First-principles data

We ran PBE on CoAu2Ag (space group Pmm2) (remark: another spin order may be lower) and found that its net moment is 1.76 μB/formula unit.
We ran r²SCAN on Sr2BN2I (space group P21/m) and found that its magnetic moment per formula unit is 0.00 μB.
We ran r²SCAN on Fe3Co4Si (space group R-3m) and found that its magnetic moment is 15.67 μB/formula unit.
When Tl3Mn2NpSe6 (space group C2/m) is calculated with r2SCAN+rVV10, the magnetic moment is 12.0 μB/formula unit.
We ran LDA+U on HfVO4 (space group R-3m) (remark: another spin order may be lower) and found that its total spin moment is 1.00 μB per formula unit.
We ran r²SCAN on Ca5Ni2VO10 (space group I4/mmm) (remark: another spin order may be lower) and found that its net magnetic moment is 3.01 μB per formula unit.
We ran r2SCAN+rVV10 on Cu2HgGeTeSe3 (space group Cm) and found that its total spin moment is 0.00 μB/formula unit.
When CoPtCu5 (space group R3m) is calculated with TM (remark: another spin order may be lower), the total spin moment per formula unit is 1.67 μB.